Simulation summary

When SrAg4Au2 (space group Cmmm) is calculated with DFT (r2SCAN), the energy width ΔE of the hyperbolic window is 0.00 eV and the ⟨ε2^inter⟩ (800–2500 nm) is 26. When TiNbAuAl (space group Pmmm) is calculated with DFT (r2SCAN), the energy width ΔE of the hyperbolic window is 0.00 eV and the ⟨ε2^inter⟩ (800–2500 nm) is 46. When ScW2Mo8 (space group C2/m) is calculated with DFT (r2SCAN), the energy width ΔE of the hyperbolic window is 0.00 eV and the ⟨ε2^inter⟩ (800–2500 nm) is 51. We ran DFT (r2SCAN) on hexagonal U-Fe-Ga compound UFeGa (space group P-62m) and found that its energy width ΔE of the hyperbolic window is 0.00 eV and its ⟨ε2^inter⟩ (800–2500 nm) is 47. We ran r²SCAN+U on tetragonal calcium iron oxide Ca2FeO4 (space group I4/mmm) and found that its energy width ΔE of the hyperbolic window is 0.95 eV and its ⟨ε2^inter⟩ (800–2500 nm) is 2.1. We ran DFT (r2SCAN) on tetragonal Ba-Sr-Cu compound Ba2SrCu2 (space group P4/mbm) and found that its energy width ΔE of the hyperbolic window is 0.00 eV and its ⟨ε2^inter⟩ (800–2500 nm) is 35. We ran DFT (r2SCAN) on tetragonal Ta-Nb-W compound TaNb2W3 (space group P4/mmm) and found that its energy width ΔE of the hyperbolic window is 0.00 eV and its ⟨ε2^inter⟩ (800–2500 nm) is 24. We ran DFT (r2SCAN) on Pd15Sn4Te (space group P4/mmm) and found that its energy width ΔE of the hyperbolic window is 0.00 eV and its ⟨ε2^inter⟩ (800–2500 nm) is 46. We ran DFT (r2SCAN) on tetragonal Nb-Ni-Zn compound NbNi5Zn4 (space group P4/mmm) and found that its energy width ΔE of the hyperbolic window is 0.00 eV and its ⟨ε2^inter⟩ (800–2500 nm) is 40. We ran DFT (r2SCAN) on hexagonal platinum bismuth telluride Pt2BiTe (space group P-6m2) and found that its energy width ΔE of the hyperbolic window is 0.00 eV and its ⟨ε2^inter⟩ (800–2500 nm) is 63. When rhombohedral Rh-Cu-Al compound Rh4CuAl3 (space group R-3m) is calculated with DFT (r2SCAN), the energy width ΔE of the hyperbolic window is 0.00 eV and the ⟨ε2^inter⟩ (800–2500 nm) is 24. We ran r²SCAN+rVV10 on Y6Sb3As2Se (space group C2/m) and found that its energy width ΔE of the hyperbolic window is 0.00 eV and its ⟨ε2^inter⟩ (800–2500 nm) is 2.9. When tetragonal La-Y-Ag compound La2YAg5 (space group I4/mmm) is calculated with DFT (r2SCAN), the energy width ΔE of the hyperbolic window is 0.00 eV and the ⟨ε2^inter⟩ (800–2500 nm) is 38. When rhombohedral TaFr2Po3O12 (space group R-3m) is calculated with DFT (r2SCAN), the energy width ΔE of the hyperbolic window is 0.00 eV and the ⟨ε2^inter⟩ (800–2500 nm) is 2.5. When orthorhombic Sr-Mg-Ag compound SrMgAg (space group Pnma) is calculated with DFT (r2SCAN), the energy width ΔE of the hyperbolic window is 0.00 eV and the ⟨ε2^inter⟩ (800–2500 nm) is 40. We ran DFT (r2SCAN) on hexagonal lithium nickel phosphide Li2Ni12P7 (space group P-6) and found that its energy width ΔE of the hyperbolic window is 0.00 eV and its ⟨ε2^inter⟩ (800–2500 nm) is 40.